DFT results

* ZrTiCSe in P6₃mc: r2SCAN unscreened Drude plasma frequency ħω_p 2.73 eV, lowest principal unscreened plasma frequency 2.23 eV, first (lowest) plasmon energy 20.67 eV, solar absorptance of an opaque sample 49 %, visible light transmittance of a 10 nm film 41 %, hyperbolic window width 0.00 eV
* LaPdIn₆ in P4/mmm: r2SCAN unscreened Drude plasma frequency ħω_p 4.47 eV, lowest principal unscreened plasma frequency 3.46 eV, first (lowest) plasmon energy 11.73 eV, plasmonic figure of merit −ε′/ε″ at 633 nm 0.09, solar absorptance of an opaque sample 35 %, visible light transmittance of a 10 nm film 15 %
* CuSeS in P213: r2SCAN unscreened Drude plasma frequency ħω_p 3.96 eV, first (lowest) plasmon energy 1.74 eV, extent of the optically clear region above the plasmon energy 0.00 eV, solar absorptance of an opaque sample 56 %, visible light transmittance of a 10 nm film 66 %, ⟨ε_2^inter⟩ (800–2500 nm) 11
* Sc₂MgPt₄Ga in R-3m: r2SCAN unscreened Drude plasma frequency ħω_p 6.11 eV, first (lowest) plasmon energy 12.36 eV, plasmonic figure of merit −ε′/ε″ at 633 nm 1.8, solar absorptance of an opaque sample 29 %, visible light transmittance of a 10 nm film 56 %, hyperbolic window width 0.00 eV
* Ca₂Ag₄Al₅ in Immm: r2SCAN unscreened Drude plasma frequency ħω_p 3.98 eV, lowest principal unscreened plasma frequency 3.20 eV, first (lowest) plasmon energy 12.05 eV, plasmonic figure of merit −ε′/ε″ at 633 nm 0.33, solar absorptance of an opaque sample 37 %, visible light transmittance of a 10 nm film 27 %
* TiPd₂Al₃ in P4/mmm: r2SCAN unscreened Drude plasma frequency ħω_p 4.45 eV, lowest principal unscreened plasma frequency 4.27 eV, first (lowest) plasmon energy 17.76 eV, plasmonic figure of merit −ε′/ε″ at 633 nm 0.32, solar absorptance of an opaque sample 40 %, visible light transmittance of a 10 nm film 30 %
* Y₃Ag₂Ga₄ in C2/m: r2SCAN unscreened Drude plasma frequency ħω_p 3.48 eV, lowest principal unscreened plasma frequency 3.02 eV, first (lowest) plasmon energy 13.27 eV, plasmonic figure of merit −ε′/ε″ at 633 nm 0.19, solar absorptance of an opaque sample 44 %, visible light transmittance of a 10 nm film 29 %
* Mg₆Ni₂Sn in Immm: r2SCAN unscreened Drude plasma frequency ħω_p 3.83 eV, lowest principal unscreened plasma frequency 3.56 eV, first (lowest) plasmon energy 12.09 eV, plasmonic figure of merit −ε′/ε″ at 633 nm 0.40, solar absorptance of an opaque sample 32 %, visible light transmittance of a 10 nm film 20 %
* AgAu₆In in Amm2: r2SCAN unscreened Drude plasma frequency ħω_p 7.47 eV, plasmonic figure of merit −ε′/ε″ at 633 nm 1.7, solar absorptance of an opaque sample 20 %, visible light transmittance of a 10 nm film 42 %, hyperbolic window width 0.00 eV, ⟨ε_2^inter⟩ (800–2500 nm) 25
* La₂CuAu₃Ge₄ in P-4m2: r2SCAN unscreened Drude plasma frequency ħω_p 4.23 eV, lowest principal unscreened plasma frequency 3.28 eV, first (lowest) plasmon energy 13.29 eV, solar absorptance of an opaque sample 43 %, visible light transmittance of a 10 nm film 23 %, hyperbolic window width 0.00 eV
* Nb₂PtAl₃ in P6₃/mmc: r2SCAN unscreened Drude plasma frequency ħω_p 3.02 eV, lowest principal unscreened plasma frequency 2.30 eV, first (lowest) plasmon energy 20.08 eV, solar absorptance of an opaque sample 43 %, visible light transmittance of a 10 nm film 22 %, hyperbolic window width 0.00 eV
* Ba₄N₁₂Te in R-3: r2SCAN unscreened Drude plasma frequency ħω_p 1.19 eV, lowest principal unscreened plasma frequency 1.06 eV, first (lowest) plasmon energy 1.31 eV, extent of the optically clear region above the plasmon energy 0.00 eV, solar absorptance of an opaque sample 68 %, visible light transmittance of a 10 nm film 68 %